Formula; Symmetry; Method; Result
Mg2SbBr; P-6m2; DFT-PBEsol; cell volume V (Z = 1) 117.9 Å³
rutile-type MgH2; -; DFT-r2SCAN; "unit cell volume 60.48 Å³; number of formula units Z 2"
Sr5BaO6; P-62m; DFT-PBEsol; "cell volume V (Z = 1) 205.0 Å³; volume per atom 17.08 Å³"
Hf3Si5; P-62m; DFT-r2SCAN; "unit cell volume 129.5 Å³; number of formula units Z 1; volume per atom 16.19 Å³"
TaP; I4_1md; BLYP; "unit-cell volume 132.9 Å³; number of atoms in the cell 8"
Pt2Si; I4/mmm; DFT-PBE; "unit cell volume 95.16 Å³; number of atoms in the cell 6"
LaNi4B; P6/mmm; DFT-r2SCAN; conventional cell volume (Z = 2) 154.6 Å³
Al3PAs2; I-4m2; GFN1-xTB (tight binding); "conventional cell volume (12 atoms) 258.3 Å³; volume per atom 21.52 Å³"